Computed values

- Cs2ThI3Cl3 [R3m]: DFT (r2SCAN) unit cell volume (hexagonal axes) 1197 Å³, number of atoms in the cell 27, volume per atom 44.32 Å³
- Ca2H3I [P-3m1, no. 164]: r2SCAN+rVV10 unit cell volume 98.58 Å³, number of atoms in the cell 6, volume per atom 16.43 Å³
- RaCuO2 [P42/mmc]: r2SCAN+U unit-cell volume 128.0 Å³, number of atoms in the cell 8
- Ti2PtNi [P21/m]: DFT-PBEsol unit cell volume (8 atoms) 112.6 Å³